Pnma Sb2S3(100) on Fm-3m K2PdCl6(110)
functional: r²SCAN+rVV10
work of separation: 0.159 J/m²
shortest distance across: 2.97 Å
interface dipole: -0.674 eV

monoclinic LaTaO4(100) covered by tetragonal SnO2(100)
functional: r²SCAN+rVV10
work of separation: 0.790 J/m²
shortest distance across: 2.36 Å
interface dipole: 1.85 eV

orthorhombic YAlO3(100) covered by cubic PbS(110)
functional: r²SCAN+rVV10
work of separation: 0.70 J/m²
shortest distance across: 2.39 Å
interface dipole: -0.12 eV

cubic AlSb(111)B covered by hexagonal Zr3Al3C5(0001)
functional: r²SCAN+rVV10
remark: this method failed a lab check: work of separation
work of separation: 1.60 J/m²

trigonal MgBr2(0001) covered by cubic Cu(111)
functional: r²SCAN+rVV10
remark: this method failed a lab check: work of separation
work of separation: 0.308 J/m²

tetragonal Bi2O2Se(103) covered by cubic AlP(110)
functional: r²SCAN+rVV10
work of separation: 1.31 J/m²
shortest distance across: 1.73 Å
interface dipole: 0.76 eV

Pnma Co2Si(001) on Fm-3m MgO(100)
functional: r²SCAN+rVV10
remark: this method failed a lab check: work of separation
work of separation: 0.83 J/m²

cubic TbTe(100) covered by orthorhombic VB(010)
functional: r²SCAN+rVV10
work of separation: 2.77 J/m²
shortest distance across: 2.66 Å
contact potential: 0.37 eV